Computed values

DD-RSH-CAM predicts that S vacancy in TbHo3S6 (P21/m) (site 2e at 0.11 0.25 0.96) (remark: further charges may be stable; 4f levels left out) has a (2+/+) double donor level above the valence band of 2.04 eV, a (2+/+) double donor level below the conduction band of 0.15 eV, a (+/0) donor level above the valence band of 2.16 eV and a (+/0) donor level below the conduction band of 0.04 eV. r²SCAN with HSE06 band edges gives samarium on the magnesium site in kieserite (MgSO₄·H₂O) (remark: 4f levels left out) a (+/-) transition level above the valence band of 4.71 eV, a (+/-) transition level below the conduction band of 2.96 eV and a (-/3-) transition level above the valence band of 5.34 eV. r²SCAN with HSE06 band edges predicts that the point defect V(N) in AlZnON (Pmc21, orthorhombic) (remark: further charges may be stable) has a (3+/+) transition level above the valence band of 0.60 eV, a (3+/+) transition level below the conduction band of 2.84 eV, a (+/0) donor level above the valence band of 3.34 eV and a (+/0) donor level below the conduction band of 0.10 eV. HSE06 gives the point defect V(In) in InAuZr (F-43m, cubic) a (2+/+) double donor level above the valence band of 0.22 eV, a (2+/+) double donor level below the conduction band of 0.46 eV, a (+/0) donor level above the valence band of 0.33 eV, a (+/0) donor level below the conduction band of 0.35 eV, a (0/-) acceptor level above the valence band of 0.52 eV and a (0/-) acceptor level below the conduction band of 0.16 eV. HSE06 predicts that the point defect Sb(Sn) in WSnCu6Se8 (F-43m, cubic) has a (+/0) donor level above the valence band of 0.84 eV and a (+/0) donor level below the conduction band of 0.21 eV. DD-RSH-CAM gives the point defect Sn(Bi) in Bi2Sr2O5 (P21/m, monoclinic) (site 2e at 0.62 0.25 0.04) a (+/-) transition level above the valence band of 2.70 eV and a (+/-) transition level below the conduction band of 1.37 eV. r²SCAN+rVV10 with HSE06 band edges predicts that Ta on In's site in zinc-blende InAs (F-43m) (remark: further charges may be stable) has a (2+/+) double donor level above the valence band of 0.36 eV and a (2+/+) double donor level below the conduction band of 0.07 eV. r²SCAN with HSE06 band edges gives the point defect S(i) in ZnSr2S3 (Pnma, orthorhombic) a (2+/+) double donor level above the valence band of 0.32 eV, a (2+/+) double donor level below the conduction band of 3.06 eV, a (+/0) donor level above the valence band of 0.52 eV, a (+/0) donor level below the conduction band of 2.86 eV, a (0/2-) transition level above the valence band of 2.89 eV and a (0/2-) transition level below the conduction band of 0.49 eV. HSE06 gives the point defect Ho(Zn) in Zn4Se3S (P-43m, cubic) (remark: 4f levels left out) a (+/0) donor level above the valence band of 2.56 eV and a (+/0) donor level below the conduction band of 0.02 eV. r²SCAN with HSE06 band edges predicts that the point defect N(O) in magnesium disulfate (P-1, triclinic) (site 2i at 0.22 0.52 0.86) has a (0/-) acceptor level above the valence band of 2.99 eV and a (0/-) acceptor level below the conduction band of 4.87 eV. r²SCAN with HSE06 band edges predicts that the point defect Eu(Tm) in Tm4O7BCl (P21/c, monoclinic) (site 4e at 0.32 0.61 0.78) (remark: 4f levels left out) has a (+/0) donor level above the valence band of 0.68 eV, a (+/0) donor level below the conduction band of 5.86 eV, a (0/-) acceptor level above the valence band of 3.61 eV, a (0/-) acceptor level below the conduction band of 2.92 eV, a (-/2-) double acceptor level above the valence band of 6.16 eV and a (-/2-) double acceptor level below the conduction band of 0.38 eV. HSE06 predicts that the Cr(i)-Zn(Si) associate in diamond cubic elemental silicon has a (+/0) donor level above the valence band of 0.41 eV, a (+/0) donor level below the conduction band of 0.74 eV, a (0/-) acceptor level above the valence band of 0.88 eV and a (0/-) acceptor level below the conduction band of 0.27 eV. DD-RSH-CAM gives the point defect Ge(i) in germanium disulphide (I-42d, tetragonal) a (4+/2+) transition level above the valence band of 0.15 eV, a (4+/2+) transition level below the conduction band of 4.27 eV, a (2+/0) transition level above the valence band of 2.22 eV, a (2+/0) transition level below the conduction band of 2.20 eV, a (0/2-) transition level above the valence band of 3.17 eV and a (0/2-) transition level below the conduction band of 1.25 eV. r²SCAN with HSE06 band edges predicts that interstitial Si in BeSiP2 (I-42d) (remark: further charges may be stable) has a (2+/0) transition level above the valence band of 1.26 eV, a (2+/0) transition level below the conduction band of 0.61 eV, a (0/2-) transition level above the valence band of 1.76 eV and a (0/2-) transition level below the conduction band of 0.11 eV. HSE06 gives the point defect Si(Zr) in reidite (zirconium(IV) silicate) a (3+/2+) triple donor level above the valence band of 0.78 eV, a (3+/2+) triple donor level below the conduction band of 5.19 eV, a (2+/0) transition level above the valence band of 1.67 eV, a (2+/0) transition level below the conduction band of 4.31 eV, a (0/-) acceptor level above the valence band of 4.45 eV and a (0/-) acceptor level below the conduction band of 1.53 eV. HSE06 gives Ga on Sn's site next to Na on Sn's site in alpha-SnO (P4/nmm) a (0/2-) transition level above the valence band of 0.42 eV and a (0/2-) transition level below the conduction band of 0.20 eV. r²SCAN with HSE06 band edges gives Hf on Bi's site in Bi6HfO8(PO4)2 (C2) (site 4c at 0.17 0.5 0.68) (remark: further charges may be stable) a (+/0) donor level above the valence band of 3.76 eV and a (+/0) donor level below the conduction band of 0.35 eV. r²SCAN with HSE06 band edges predicts that the point defect B(N) in sinoite (disilicon dinitride oxide) (remark: further charges may be stable) has a (2+/+) double donor level above the valence band of 0.59 eV, a (2+/+) double donor level below the conduction band of 6.01 eV, a (+/0) donor level above the valence band of 0.65 eV, a (+/0) donor level below the conduction band of 5.96 eV, a (0/-) acceptor level above the valence band of 3.15 eV and a (0/-) acceptor level below the conduction band of 3.46 eV. PBE0 predicts that the Al(B)-Al(B) associate in h-boron nitride (P63/mmc, hexagonal) (remark: Al_B–Al_B(0) has rearranged away from the named sites) has a (+/0) donor level above the valence band of 0.65 eV. r2SCAN gives the B(Si)-Al(Si) associate in quartz (silicon(IV) oxide) (P3221, trigonal) (remark: the host may rearrange around Al_Si–B_Si(0)) a (0/-) acceptor level above the valence band of 0.96 eV. r²SCAN with HSE06 band edges gives Ba vacancy in BaMg3TiN4 (Cm) a (-/2-) double acceptor level above the valence band of 0.91 eV and a (-/2-) double acceptor level below the conduction band of 2.42 eV. HSE06 gives the point defect V(Te) in indium tellurate (P321, trigonal) (site 1a at 0 0 0) a (+/0) donor level above the valence band of 1.96 eV, a (+/0) donor level below the conduction band of 1.12 eV, a (0/2-) transition level above the valence band of 2.92 eV and a (0/2-) transition level below the conduction band of 0.16 eV. HSE06 predicts that the Si(La)-F(O) associate in hexagonal lanthanum sesquioxide (P-3m1, trigonal) (remark: some electrons of F_O–Si_La(-5) may be the host's own; F_O–Si_La(-5) may not be converged; the host may rearrange around F_O–Si_La(-5)) has a (0/5-) transition level above the valence band of 4.78 eV and a (0/5-) transition level below the conduction band of 0.53 eV. HSE06 gives the point defect N(Se) in InScSe2 (R3m, rhombohedral) (site 3a at 0 0 0.6) a (0/-) acceptor level above the valence band of 0.00 eV and a (0/-) acceptor level below the conduction band of 0.40 eV.